First-principles data

MS2 predicts that CsKH2 (R3m) has a unit cell volume (hexagonal axes) of 320.3 Å³ and a number of formula units Z of 3.

DFT-r2SCAN predicts that HfSiO4 (F-43m, cubic) has a unit cell volume of 548.3 Å³ and a number of atoms in the cell of 24.